When monoclinic INaO6Pb2 (100) (P21/c) (terminated by half a layer of Na over O, from the bulk band edges) is calculated with HSE06, the surface EA is 1.2 eV.
When the lanthanum–titanium complex (La_Hf–Ti_Hf) in hafnium zirconium oxide (HfZrO4) (Pc) (an ordered alloy) is calculated with HSE06 (remark: the host may rearrange around La_Hf–Ti_Hf(+1); the host may rearrange around La_Hf–Ti_Hf(+2)), the (2+/+) CTL above the VBM is 0.50 eV and the (2+/+) CTL below the CBM is 5.09 eV.
We ran r²SCAN + spin-orbit coupling on tetragonal As4GeHg2Si (I-4) (remark: The undoped crystal's own electrons and holes change the coefficient by 10 μV/K or more up to 10¹⁹ per cm³ at 300 K, up to 10¹⁹ at 600 K and up to 10²⁰ at 900 K, and the second set's often at heavier doping and lower temperature too. Those values, of which some even have their sign reversed, hang on the gap, and on giving electrons and holes the same relaxation time. r2SCAN usually makes a gap too narrow) and found that its S_undoped(300 K) is -52 μV/K, its S_undoped(600 K) is -41 μV/K and its S_undoped(900 K) is -47 μV/K.
We ran r²SCAN on SrMnNb2N4 (Cmcm) and found that its magnitude of e²qQ/h at the Mn site is 23.6 MHz, its highest NQR transition frequency for Mn is 7.02 MHz, its electric field gradient Vzz at Nb is -6.24 ×10²¹ V/m², its η of the EFG at Nb is 0.19, its magnitude of e²qQ/h at the Nb site is 48.3 MHz and its highest NQR transition frequency for Nb is 8.03 MHz.
When electron transport in rhombohedral BiCa2O6Sb (R3) is calculated with HSE06 + spin-orbit coupling, the thermoelectric power at 600 K and a carrier density of 1e+18 cm⁻³ is -666 μV/K, the thermoelectric power at 600 K and a carrier density of 1e+19 cm⁻³ is -468 μV/K, the thermoelectric power at 600 K and a carrier density of 1e+20 cm⁻³ is -275 μV/K and the thermoelectric power at 600 K and a carrier density of 1e+21 cm⁻³ is -111 μV/K.
We ran r²SCAN on cubic As7Ga8P (F-43m) (remark: signs depend on the cell's orientation) and found that its ionic part of the EO coefficient r41 is -0.90 pm/V.
We ran HSE06 on a neutral missing arsenic atom (v_As) (site 2 of 3) in monoclinic Al7As3InP5 (Cm) (32-atom cell) (remark: doubtful: the k-mesh, or the interpolation on it, may be too coarse) and found that its net spin magnetisation per cell is 0.500 Bohr magnetons and its maximum local spin moment is 0.046 Bohr magnetons.
We ran PBEsol on tetragonal yttrium silver oxide (Y2AgO2) (I4/mmm) and found that its wavenumber of the lowest-lying optical phonon at the Brillouin zone centre (negative if imaginary) is 71.83 cm^-1.
When rhombohedral Fe-Ni compound Fe3Ni5 (R-3m) is calculated with MEAM (force field), the bulk modulus B is 182 GPa.
When monoclinic Cs2Ca2P6O18·2H2O (P21/c) is calculated with r²SCAN, the C44 is 11.9 GPa, the C55 is 19.9 GPa, the C66 is 13.7 GPa, the C15 is 0.3 GPa, the C25 is 3.1 GPa and the C35 is 5.7 GPa.
When orthorhombic Ge4MoNi2Si4W (C222) is calculated with LDA (remark: doubtful: it includes the strain energy of another functional's geometry), the heat of formation is 0.1 eV/atom.
We ran r²SCAN on the (101) facet of orthorhombic calcium copper rhodium oxide (CaCuRhO4) (Imma) (terminated by half a layer of Cu over Ca) and found that its displacement of surface copper atoms away from the middle of the slab is -0.60 angstrom.
We ran r²SCAN+rVV10 on orthorhombic Cs-Li-Lu-Bi compound Cs2LiLuBi2 (Ibam) and found that its number of 5p electrons per cesium atom in filled states is 6.0, its centroid of the occupied Cs 5p PDOS (E_VBM = 0) is -9.58 eV, its number of 5d electrons per lutetium atom in filled states is 1.9, its number of 4f electrons per lutetium atom in filled states is 14, its centroid of the occupied Lu 4f PDOS (E_VBM = 0) is -5.13 eV and its number of 6s electrons per bismuth atom in filled states is 1.7.
When a missing oxygen atom (v_O) in rhombohedral calcium yttrium zirconium oxide (CaY2ZrO6) (R3) (site 9b at 0.06 0.67 0.27) is calculated with HSE06 (remark: further charges may be stable), the (2+/+) CTL above the VBM is 3.33 eV, the (2+/+) CTL below the CBM is 2.90 eV, the (+/0) CTL above the VBM is 4.41 eV, the (+/0) CTL below the CBM is 1.82 eV, the (0/-) CTL above the VBM is 5.75 eV and the (0/-) CTL below the CBM is 0.48 eV.
When Rb4ScPu3Se8 (R-3m) is calculated with r²SCAN+rVV10, the energy separation between the spin-up and spin-down valence band maxima is 1.25 eV and the conduction band edge splitting ΔEc between spin channels is 0.57 eV.
As measured, unstrained HfSe3 (ZrSe3 type, P21/m) has an optical gap of 1.02 eV (diffuse reflectance spectroscopy). We ran r²SCAN on HfSe3 (P21/m) (+1.5% shear strain between [100] and [010]) and found that its calculated energy band gap is 0.5 eV.